Computed values

HfZr3O8 [P-42m] was studied in PBEsol, where its static relative permittivity equals 54.1.
Within PBEsol, Al₂InN₄Y [I4̄] is found to have a static relative permittivity of 11.4.
Within PBE, Al₃AsP₂ [P3m1] ([0001] axis strained by -3.6%, remaining dimensions unchanged) is found to have a static relative permittivity of 10.6.
Within r²SCAN+rVV10, Se₂SnZn [R3m] is found to have a static relative permittivity of 16.6.